Computed values

DFT-r2SCAN run on Sb5WZr10 (space group I422) finished: field gradient Vzz (W) = 16.8 ×10²¹ V/m², field gradient's asymmetry (W) = 0.00
DFT-r2SCAN run on MgZr2Pd3 (space group P4/mmm) finished: field gradient Vzz (Mg) = -0.06 ×10²¹ V/m², field gradient's asymmetry (Mg) = 0.00, quadrupole coupling size (Mg) = 0.291 MHz, highest NQR line (Mg) = 0.087 MHz, field gradient Vzz (Zr) = -1.00 ×10²¹ V/m², field gradient's asymmetry (Zr) = 0.00
r2SCAN+rVV10 run on CuLuRbSe3 (space group Cmcm) finished: field gradient Vzz (Rb) = 2.52 ×10²¹ V/m², field gradient's asymmetry (Rb) = 0.60, quadrupole coupling size (Rb) = 8.12 MHz, highest NQR line (Rb) = 4.30 MHz, field gradient Vzz (Lu) = 5.90 ×10²¹ V/m², field gradient's asymmetry (Lu) = 0.32
DFT-r2SCAN run on Cl2F4IrK (space group P42/mcm) finished: field gradient Vzz (K) = -1.11 ×10²¹ V/m², field gradient's asymmetry (K) = 0.00, quadrupole coupling size (K) = 1.62 MHz, highest NQR line (K) = 0.811 MHz, field gradient Vzz (Cl) = 21.2 ×10²¹ V/m², field gradient's asymmetry (Cl) = 0.40
DFT-r2SCAN run on Co6NiTi5 (space group Immm) finished: field gradient Vzz (Ni) = 3.72 ×10²¹ V/m², field gradient's asymmetry (Ni) = 0.70, quadrupole coupling size (Ni) = 14.6 MHz, highest NQR line (Ni) = 7.86 MHz
DFT-r2SCAN run on Ca2Cu2Ga (space group C2/c) finished: field gradient Vzz (Ca) = 1.88 ×10²¹ V/m², field gradient's asymmetry (Ca) = 0.68, quadrupole coupling size (Ca) = 1.85 MHz, highest NQR line (Ca) = 0.378 MHz, field gradient Vzz (Cu) = 6.50 ×10²¹ V/m², field gradient's asymmetry (Cu) = 0.07
DFT-r2SCAN run on Ba3Nb2O9Sn (space group P-3m1) finished: field gradient Vzz (Sn) = -3.21 ×10²¹ V/m², field gradient's asymmetry (Sn) = 0.00, field gradient Vzz (Nb) = 3.02 ×10²¹ V/m², field gradient's asymmetry (Nb) = 0.00, quadrupole coupling size (Nb) = 23.4 MHz, highest NQR line (Nb) = 3.90 MHz
DFT-r2SCAN run on NiPY (space group P63/mmc) finished: field gradient Vzz (P) = 0.37 ×10²¹ V/m², field gradient's asymmetry (P) = 0.00
DFT-r2SCAN run on Al2CrCuIr2Ti2 (space group P-4m2) finished: field gradient Vzz (Al) = 0.70 ×10²¹ V/m², field gradient's asymmetry (Al) = 0.97, quadrupole coupling size (Al) = 2.49 MHz, highest NQR line (Al) = 0.663 MHz
DFT-r2SCAN run on Ag4Mg5Ni (space group P4/mmm) finished: field gradient Vzz (Ni) = -0.02 ×10²¹ V/m²
DFT-r2SCAN run on AgBa2CuF2S2 (space group P-4m2) finished: field gradient Vzz (Ag) = 1.24 ×10²¹ V/m², field gradient's asymmetry (Ag) = 0.00, field gradient Vzz (Ba) = -0.35 ×10²¹ V/m², field gradient's asymmetry (Ba) = 0.52, quadrupole coupling size (Ba) = 2.00 MHz, highest NQR line (Ba) = 1.04 MHz
r2SCAN+rVV10 run on CsNaB2Br8 (space group P-3) finished: field gradient Vzz (Cs) = 2.43 ×10²¹ V/m², field gradient's asymmetry (Cs) = 0.00, quadrupole coupling size (Cs) = 0.201 MHz, highest NQR line (Cs) = 0.043 MHz, field gradient Vzz (Na) = -0.059 ×10²¹ V/m², field gradient's asymmetry (Na) = 0.00
DFT-r2SCAN run on MnAlCr4S8 (space group F-43m) finished: field gradient Vzz (Mn) = 0.00 ×10²¹ V/m², field gradient Vzz (Al) = 0.00 ×10²¹ V/m², field gradient Vzz (Cr) = -0.53 ×10²¹ V/m², field gradient's asymmetry (Cr) = 0.00, quadrupole coupling size (Cr) = 1.91 MHz, highest NQR line (Cr) = 0.956 MHz
DFT-r2SCAN run on NbRuIrPt (space group Pmmm) finished: field gradient Vzz (Nb) = 0.95 ×10²¹ V/m², quadrupole coupling size (Nb) = 7.32 MHz, highest NQR line (Nb) = 1.20 MHz, field gradient's asymmetry (Ru) = 0.75
DFT-r2SCAN run on F8Hg2Ra (space group I422) finished: field gradient Vzz (Ra) = -29.0 ×10²¹ V/m², field gradient's asymmetry (Ra) = 0.00, field gradient Vzz (F) = 18.4 ×10²¹ V/m², field gradient's asymmetry (F) = 0.11
DFT-r2SCAN run on Ca10V3O12(PO4)3F2 (space group P-6) finished: field gradient Vzz (V) = -2.35 ×10²¹ V/m², field gradient's asymmetry (V) = 0.59, quadrupole coupling size (V) = 2.96 MHz, highest NQR line (V) = 0.611 MHz, field gradient Vzz (P) = -0.77 ×10²¹ V/m², field gradient's asymmetry (P) = 0.47